Computed values

r2SCAN run on ZnIn30MoO32 in P4mm (remark: the magnetic order is undecided) finished: total spin moment = 2.00 μB/formula unit
LDA run on MnP2Se2 in P-3m1 (remark: another spin order may be lower) finished: net moment = 2.01 μB per formula unit
r2SCAN run on cubic Fr₂NaRuF₆ in #225 finished: magnetic moment per formula unit = 1.0 μB
HISS run on monoclinic HfMnAu₆ in #12 finished: total spin moment = 4.69 μB/formula unit
r2SCAN run on orthorhombic Mn₄Pt₅Ni₇ in #35 (remark: doubtful; another spin order may be lower) finished: net magnetic moment per formula unit = 21.83 μB
PBE run on orthorhombic KCrF₄ in #36 finished: total spin moment = 0.00 μB/formula unit
PBE run on trigonal Co₂Cu in #164 (remark: other calculations of this phase find no net moment) finished: net moment per formula unit = 3.22 μB
r2SCAN+rVV10 run on monoclinic K₂CuCdSiAs₃ in #6 finished: magnetic moment per formula unit = 0.00 μB